Computed values

| Crystal | Space group | Functional | Colour CIELAB (L*) | Colour CIELAB (a*) | Colour CIELAB (b*) | Colour CIELAB (C*) |
|---|---|---|---|---|---|---|
| Ag2FePt5 | I4/mmm, No. 139 | r2SCAN | 85 | 0.00 | 1 | 1 |